crystal & space group & functional & result \\
\hline
Rb2PbPdF6 & Fm-3m & r2SCAN & volume of the conventional unit cell 752.4 Å³; number of atoms in the cell 40; volume per atom 18.81 Å³ \\
ScTiSb & P-62m & r2SCAN+rVV10 & unit-cell volume 188.8 Å³; number of atoms in the cell 9 \\
rhombohedral Mg$_{2}$AsI & R3m & MACE-MPA-0 (machine-learned potential) & conventional cell volume (hexagonal axes) 350.4 Å³; number of formula units Z 3; volume per atom 29.20 Å³ \\
hexagonal CaBeSi & P6$_{3}$/mmc & r2SCAN+rVV10 & unit cell volume (Z = 2) 113.2 Å³; volume per atom 18.87 Å³ \\